tetragonal HgAg2SiTe4 (space group I-42m) / PBEsol / conventional cell volume 489.2 Å³ / number of formula units Z 2 / volume per atom 30.57 Å³
cubic manganese gallium nitride (space group Pm-3m) / LAK (remark: doubtful) / conventional cell volume (5 atoms) 69.03 Å³
trigonal AlAgP2S6 (space group P-31c) / HSE06+D3 / conventional cell volume (20 atoms) 392.2 Å³ / volume per atom 19.61 Å³
ScMg6Y (space group P4/mmm) / LDA / conventional cell volume (8 atoms) 182.0 Å³